- TiTa2Ir3 (No. 65): DFT-r2SCAN Fermi-level density of states 0.64 per eV per atom
- Rh3GaAl2 (No. 123): DFT-r2SCAN Fermi-level density of states 0.24 per eV per atom
- V5Al2 (No. 12): DFT-r2SCAN Fermi-level density of states 0.58 per eV per atom
- Cu3ReCl2F6 (C2/m): r2SCAN+rVV10 Fermi-level density of states 0.32 per eV per atom
- TaFe5Pt6 (No. 65): DFT-r2SCAN Fermi-level density of states 0.53 per eV per atom
- Au2AgGe (Fm-3m): DFT-r2SCAN Fermi-level density of states 0.17 per eV per atom
- MnCo4 (No. 87): DFT-r2SCAN Fermi-level density of states 0.67 per eV per atom
- Ni6IrPt (No. 123): DFT-r2SCAN Fermi-level density of states 1.30 per eV per atom
- CaSnSb2 (No. 140): r2SCAN+rVV10 Fermi-level density of states 0.21 per eV per atom
- Sc2Fe5SiB2 (No. 55): DFT-r2SCAN Fermi-level density of states 0.40 per eV per atom
- Mg3Rh5P2 (No. 127): DFT-r2SCAN Fermi-level density of states 0.28 per eV per atom
- Ba2Pd4AuBi3 (P-4m2): r2SCAN+rVV10 Fermi-level density of states 0.48 per eV per atom
- Y2Ta4Zn3C3 (No. 15): DFT-r2SCAN Fermi-level density of states 0.39 per eV per atom
- YMgAgCd (No. 216): DFT-r2SCAN Fermi-level density of states 0.46 per eV per atom
- Ca4Ni2Zn3 (No. 12): DFT-r2SCAN Fermi-level density of states 0.51 per eV per atom
- HfNi4Ga (No. 216): DFT-r2SCAN Fermi-level density of states 0.62 per eV per atom
- MgTa4Se8 (P63/mmc): DFT-r2SCAN Fermi-level density of states 0.22 per eV per atom
- LaAu2Si (Cmcm): DFT-r2SCAN Fermi-level density of states 0.49 per eV per atom
- CaZnGa (No. 194): DFT-r2SCAN Fermi-level density of states 0.41 per eV per atom
- DyAu3Al7 (No. 167): DFT-r2SCAN Fermi-level density of states 0.18 per eV per atom
- Ti6C5 (No. 12): DFT-r2SCAN Fermi-level density of states 0.27 per eV per atom
- NiAsO2 (No. 166): r2SCAN+U Fermi-level density of states 0.21 per eV per atom
- TiCrGaC (No. 187): DFT-r2SCAN Fermi-level density of states 0.26 per eV per atom
- Ru2GaP (No. 123): DFT-r2SCAN Fermi-level density of states 0.19 per eV per atom